Calculated properties

crystal & symmetry & case & functional & remark & result & experiment \\
\hline
KSnS$_3$ & P$\bar{1}$, no. 2 & -4.5% biaxial strain in the (001) plane & GGA-PBEsol & - & lowest ω$_{opt}$(Γ) (< 0 if imaginary) 62.74 cm⁻¹ & - \\
R-3m Ba3Nb2O8(0001) on R-3c CaCO3(0001) & - & - & r2SCAN+rVV10 with HSE06 band edges & - & valence band offset of Ba$_3$Nb$_2$O$_8$ with respect to CaCO$_3$ -0.266 eV; conduction band offset of Ba$_3$Nb$_2$O$_8$ with respect to CaCO$_3$ -1.21 eV & - \\
KCrSnO$_4$ & Pm, no. 6 & - & r2SCAN+U & - & absolute value of the nuclear quadrupole coupling constant of chromium 6.11 MHz; max. NQR freq. (Cr) 3.08 MHz; V$_{zz}$(Sn) 9.32 ×10²¹ V/m²; asymmetry parameter of the electric field gradient at Sn 0.31 & - \\
Y2Ti3B2 & Pmmn & - & r²SCAN & - & max. atomic moment 0.84 μB; μ$_{0M}$ 0.00 T; unsigned degree of spin polarisation at E$_F$ 0.00 %; lowest energy among non-FM spin configurations, referenced to FM -41 meV per magnetic atom & - \\
Sr$_6$As$_3$O & Cmc2$_1$, no. 36 & - & HSE & - & theoretical band gap E$_g$ 0.00 eV & - \\
Ni (111) [Fm$\bar{3}$m] on a MoP (10$\bar{1}$1) [P$\bar{6}$m2] substrate & - & - & r2SCAN+rVV10 & - & interfacial work of separation 4.21 J m-2; shortest distance across the interface 2.25 Å; V$_{CPD}$ 0.60 eV & - \\
LuFeO$_3$ orthoferrite & - & - & r2SCAN+U & - & E(VB) − E(VB−1) in the spin channel of the valence-band maximum 0.00 eV & - \\
Fe$_3$Ge & Pm$\bar{3}$n, no. 223 & - & r²SCAN & - & d(log moment)/d(log volume) 0.61; bulk modulus of elasticity 154 GPa & - \\
Ag6PbSnGe6Si2P12 & Cm & - & HSE & - & theoretical band gap E$_g$ 0.69 eV & - \\
InCrF$_3$ & C2/m, no. 12 & - & r2SCAN+U+rVV10 & - & Curie–Weiss θ 10 K & - \\
half-Heusler YbPtSb & - & - & HSE & - & average volume per atom 24.2 Å3/atom & - \\
HgRhF$_6$ & R$\bar{3}$, no. 148 & - & r²SCAN & - & V$_{zz}$(Rh) 24.0 ×10²¹ V/m²; asymmetry parameter of the electric field gradient at Rh 0.02; V$_{zz}$(F) 17.1 ×10²¹ V/m²; asymmetry parameter of the electric field gradient at F 0.16 & - \\
BaAg$_2$Sn$_2$ & I4/mmm, no. 139 & +1.5% biaxial strain in the (100) plane, other dimensions held & HSE & - & lowest ω$_{opt}$(Γ) (< 0 if imaginary) 24.59 cm⁻¹ & - \\
BaSr$_8$ & C2/m, no. 12 & - & r²SCAN & - & asymmetry parameter of the electric field gradient at Ba 0.45 & - \\
zinc-blende InAs & F-43m & interstitial Cr, in the growth that favours it most & r2SCAN+rVV10 with HSE06 band edges & further charges may be stable & E$_{form}$ at the VBM (q = +3) 1.21 eV; E$_{form}$ at the VBM (q = +2) 0.73 eV; E$_{form}$ at the VBM (q = +1) 0.83 eV & - \\
ZnHgTi$_2$O$_6$ & R3, no. 146 & +2.4% uniaxial strain along [0001], other dimensions held & r²SCAN & - & lowest ω$_{opt}$(Γ) (< 0 if imaginary) 83.14 cm⁻¹; average ε$_∞$ 5.813; direction-averaged n(0) 2.411; optical anisotropy Δn (n$_e$ − n$_o$) -0.165 & - \\
U$_2$N$_2$Se & P$\bar{3}$m1, no. 164 & - & GGA-PBEsol & - & cell parameter a 3.788 Å; lattice parameter c 6.696 Å; density ρ 11.63 g/cm3; mean NN distance 2.373 Å & a = 3.862, c = 6.856 Å (hexagonal La2O3 type) \\
AgTe$_2$ & C2/c, no. 15 & - & OFR2 & doubtful: it includes the strain energy of another functional's geometry & E$_f$ -0.02 eV per atom & - \\
KNbS$_2$ & P6$_3$/mmc, no. 194 & - & r²SCAN & - & CBM effective mass 0.86 m_e & - \\
Li$_2$CaSi & Pmmn, no. 59 & - & r²SCAN & - & unscreened plasma frequency 1.33 eV; rms electron group velocity at E$_F$ 3.53 ×10⁵ m/s; ρ$_0$ × λ 105 ×10⁻¹⁶ Ω m²; ħω_p,min 1.11 eV; ω$_p$,max 1.55 eV; ρλ product along the best axis 68.8 ×10⁻¹⁶ Ω m² & - \\
Ba$_2$ZnAs$_2$ & Ibam, no. 72 & - & HSE06 with spin–orbit coupling & - & relaxation-time-normalized electrical conductivity of the undoped crystal parallel to the a axis at 600 K 7.8e-05 ×10¹⁸ per Ω m s; relaxation-time-normalized electrical conductivity of the undoped crystal parallel to the a axis at 900 K 0.0066 ×10¹⁸ per Ω m s; σ$_b$/τ (undoped, 600 K) 0.00012 ×10¹⁸ per Ω m s; σ$_b$/τ (undoped, 900 K) 0.0091 ×10¹⁸ per Ω m s; undoped conductivity σ along lattice vector c divided by scattering time τ at 600 K 0.00031 ×10¹⁸ per Ω m s; undoped conductivity σ along lattice vector c divided by scattering time τ at 900 K 0.020 ×10¹⁸ per Ω m s & - \\
Cr (110) on a ScN (001) substrate & - & - & r2SCAN+rVV10 & this method failed its lab check & interfacial work of separation 1.80 J m-2; effective work of adhesion min(W$_{sep}$, 2γ_metal) 1.80 J m-2; Young's contact angle 115 ° & - \\
MgTiN$_2$ & Pnma, no. 62 & - & SG4 & doubtful: it includes the strain energy of another functional's geometry & E$_f$ -1.31 eV per atom & - \\
HfPd8Al2 & Immm & - & r²SCAN & - & unscreened free-electron (Drude) plasma energy 4.33 eV; minimum unscreened plasma energy over polarizations 3.88 eV; negative of the ratio of the real to the imaginary part of the permittivity at 633 nm 0.06; absorptance averaged over the solar spectrum in the opaque limit 42 %; luminous transmittance of a 10 nm thick film 23 %; bandwidth of hyperbolic dispersion 0.00 eV & - \\